{"formula": "Cu3Ba2Se5", "sg": "Cmmm", "xc": "r2SCAN", "lowest zone-center optical phonon frequency (negative if imaginary) [cm-1]": 19.91}
{"formula": "B1 TiC", "case": "+2% [111] uniaxial strain, lateral dimensions fixed", "xc": "PBEsol", "lowest zone-center optical phonon frequency (negative if imaginary) [cm-1]": 514.9}
{"formula": "La4Ga2O", "sg": "I4/mmm", "xc": "SevenNet-0 (machine-learned potential)", "lowest zone-center optical phonon frequency (negative if imaginary) [cm-1]": -91.28}
{"formula": "HgGa2Se4", "sg": "P-42m", "xc": "HSE06", "lowest zone-center optical phonon frequency (negative if imaginary) [cm-1]": 44.85}
{"formula": "VHf3C2N2", "sg": "P4mm", "xc": "PBEsol", "lowest zone-center optical phonon frequency (negative if imaginary) [cm-1]": 76.16}
{"formula": "hexagonal WSi2", "sg": "P6222", "case": "-1% uniaxial strain along [1-100]", "xc": "MACE-MPA-0 (machine-learned potential)", "lowest zone-center optical phonon frequency (negative if imaginary) [cm-1]": 123.0}
{"formula": "WTaTi2C4", "sg": "P2/m", "xc": "PET-OMat-S (machine-learned potential)", "lowest zone-center optical phonon frequency (negative if imaginary) [cm-1]": 90.35}
{"formula": "Si5C", "sg": "P3m1", "xc": "PBEsol", "lowest zone-center optical phonon frequency (negative if imaginary) [cm-1]": 95.52}
{"formula": "SnTi6Sb2", "sg": "P-62m", "xc": "PBEsol", "lowest zone-center optical phonon frequency (negative if imaginary) [cm-1]": 79.57}
{"formula": "B2 CoAl", "sg": "Pm-3m", "case": "+2.4% shear strain between [110] and [001]", "xc": "LDA", "lowest zone-center optical phonon frequency (negative if imaginary) [cm-1]": 333.8}
{"formula": "Zn3In2O6", "sg": "R3m", "case": "+3% biaxial strain in the (0001) plane", "xc": "PET-OMAD-S (machine-learned potential)", "lowest zone-center optical phonon frequency (negative if imaginary) [cm-1]": 54.79}
{"formula": "NiV", "sg": "P2_1/m", "case": "+0.8% uniaxial deformation along [010]", "xc": "HSE12s", "lowest zone-center optical phonon frequency (negative if imaginary) [cm-1]": 79.71}